Calculated properties

Compound & Symmetry & Functional & Result \\
\hline
tetragonal Y3Mg4Ag & P4/mmm, no. 123 & DFT (r2SCAN) & electric field gradient V_zz at Ag -4.92 ×10²¹ V/m²; EFG asymmetry parameter η at the Ag site 0.00 \\
orthorhombic La2SnTe5 & Pbam, no. 55 & r2SCAN+rVV10 & electric field gradient V_zz at La -3.43 ×10²¹ V/m²; EFG asymmetry parameter η at the La site 0.66; absolute value of the nuclear quadrupole coupling constant of lanthanum 17.1 MHz; highest pure quadrupole resonance frequency of lanthanum 3.50 MHz \\
Cs8H5F3 & R-3m & r2SCAN+rVV10 & electric field gradient V_zz at F 0.051 ×10²¹ V/m²; EFG asymmetry parameter η at the F site 0.22 \\
monoclinic RbKNaH3 & P21/m, no. 11 & DFT (r2SCAN) & electric field gradient V_zz at Rb 3.03 ×10²¹ V/m²; EFG asymmetry parameter η at the Rb site 0.50; absolute value of the nuclear quadrupole coupling constant of rubidium 9.78 MHz; highest pure quadrupole resonance frequency of rubidium 5.09 MHz; electric field gradient V_zz at K -0.97 ×10²¹ V/m²; EFG asymmetry parameter η at the K site 0.11 \\
monoclinic Nb6CoRu5 & C2/m, no. 12 & DFT (r2SCAN) & electric field gradient V_zz at Co 1.81 ×10²¹ V/m²; EFG asymmetry parameter η at the Co site 0.94; absolute value of the nuclear quadrupole coupling constant of cobalt 18.4 MHz; highest pure quadrupole resonance frequency of cobalt 3.56 MHz \\
BaLa2Ag2Sn2 & R-3m & DFT (r2SCAN) & electric field gradient V_zz at Ba -0.94 ×10²¹ V/m²; EFG asymmetry parameter η at the Ba site 0.00; absolute value of the nuclear quadrupole coupling constant of barium 5.35 MHz; highest pure quadrupole resonance frequency of barium 2.68 MHz; electric field gradient V_zz at La -1.28 ×10²¹ V/m²; EFG asymmetry parameter η at the La site 0.00 \\
tetragonal BaZnPF & P4/nmm, no. 129 & DFT (r2SCAN) & electric field gradient V_zz at Ba -1.06 ×10²¹ V/m²; EFG asymmetry parameter η at the Ba site 0.00; absolute value of the nuclear quadrupole coupling constant of barium 6.03 MHz; highest pure quadrupole resonance frequency of barium 3.02 MHz; electric field gradient V_zz at Zn -0.033 ×10²¹ V/m²; EFG asymmetry parameter η at the Zn site 0.00 \\
monoclinic K2MgPt2O6 & C2/m, no. 12 & DFT (r2SCAN) & electric field gradient V_zz at K -4.56 ×10²¹ V/m²; EFG asymmetry parameter η at the K site 0.01; absolute value of the nuclear quadrupole coupling constant of potassium 6.64 MHz; highest pure quadrupole resonance frequency of potassium 3.32 MHz; electric field gradient V_zz at Mg 1.44 ×10²¹ V/m²; EFG asymmetry parameter η at the Mg site 0.04 \\
tetragonal BiFe2PaO8 & I-4m2, no. 119 & r2SCAN+U & electric field gradient V_zz at Bi 30.7 ×10²¹ V/m²; EFG asymmetry parameter η at the Bi site 0.00; absolute value of the nuclear quadrupole coupling constant of bismuth 313 MHz; highest pure quadrupole resonance frequency of bismuth 52.2 MHz \\
tetragonal Sc5Fe2Ag & I4/mcm, no. 140 & DFT (r2SCAN) & electric field gradient V_zz at Fe 3.73 ×10²¹ V/m²; EFG asymmetry parameter η at the Fe site 0.29; electric field gradient V_zz at Ag 3.50 ×10²¹ V/m²; EFG asymmetry parameter η at the Ag site 0.00 \\
monoclinic BaPd(NO2)4·H2O & P21/c, no. 14 & DFT (r2SCAN) & electric field gradient V_zz at Ba 5.63 ×10²¹ V/m²; EFG asymmetry parameter η at the Ba site 0.45; absolute value of the nuclear quadrupole coupling constant of barium 32.1 MHz; highest pure quadrupole resonance frequency of barium 16.6 MHz \\
orthorhombic Sr3Cu & Cmcm, no. 63 & r2SCAN+rVV10 & electric field gradient V_zz at Cu -2.76 ×10²¹ V/m²; EFG asymmetry parameter η at the Cu site 0.79; absolute value of the nuclear quadrupole coupling constant of copper 14.7 MHz; highest pure quadrupole resonance frequency of copper 8.07 MHz \\